{"compound": "InP3", "space_group": "#166", "method": "r2SCAN+rVV10", "conventional cell volume (hexagonal axes, 24 atoms) [Å³]": 481.0}
{"compound": "D019 V3Sn", "space_group": "P63/mmc", "method": "DFT-HSE06", "volume of the conventional unit cell [Å³]": 121.5, "number of atoms in the cell": 8}